Within r2SCAN meta-GGA, Pd2C (space group Pnnm) is found to have a unit cell volume of 75.24 Å³, a number of formula units Z of 2 and a volume per atom of 12.54 Å³.